{"formula": "CuCrS2 (copper chromium disulfide)", "sg": "R3m", "xc": "PBEsol", "remark": "other calculations of this phase find no net moment", "total spin moment [μB/formula unit]": 3.0}
{"formula": "spinel copper(II) gallate", "sg": "Fd-3m", "xc": "PBEsol", "remark": "another spin order may be lower", "total spin moment [μB/formula unit]": 1.00}
{"formula": "ZrRuRhCu", "sg": "F-43m", "xc": "LDA", "total spin moment [μB/formula unit]": 0.00}
{"formula": "CaSr2Br6", "sg": "P321", "xc": "r2SCAN+rVV10", "total spin moment [μB/formula unit]": 0.00}
{"formula": "Ir3Co3Cr2", "sg": "Fmmm", "xc": "r2SCAN+rVV10", "remark": "doubtful; another spin order may be lower", "total spin moment [μB/formula unit]": 0.78}
{"formula": "Ti2PdAu", "sg": "P4/mmm", "xc": "r²SCAN", "total spin moment [μB/formula unit]": 0.00}
{"formula": "MnMoO4 (manganese(II) molybdate)", "sg": "Cmcm", "xc": "r²SCAN", "total spin moment [μB/formula unit]": 0.00}
{"formula": "Mn2TeO6", "sg": "P-31c", "xc": "PBE", "total spin moment [μB/formula unit]": 6.00}
{"formula": "TaMn2Se4", "sg": "P-1", "xc": "r²SCAN", "total spin moment [μB/formula unit]": 0.00}
{"formula": "Lu4Sc2CoO12", "sg": "P1", "xc": "HSE12s", "remark": "another spin order may be lower", "total spin moment [μB/formula unit]": 3.00}
{"formula": "Lu2Mn3Rh", "sg": "Cmcm", "xc": "r²SCAN", "total spin moment [μB/formula unit]": 0.00}
{"formula": "CaMnO3 (calcium manganese oxide)", "sg": "Pnma", "xc": "PBE", "total spin moment [μB/formula unit]": 0.00}
{"formula": "Sb4As2Se3", "sg": "P-3m1", "xc": "HSE06+D3", "total spin moment [μB/formula unit]": 0.00}
{"formula": "WSnSr2O6", "sg": "P21/c", "xc": "r2SCAN+U", "total spin moment [μB/formula unit]": 0.00}
{"formula": "VKRb2Cl5", "sg": "P4/mmm", "xc": "PBEsol", "total spin moment [μB/formula unit]": 0.00}
{"formula": "Hg3AsF6", "sg": "P-31m", "xc": "r2SCAN+rVV10", "total spin moment [μB/formula unit]": 0.00}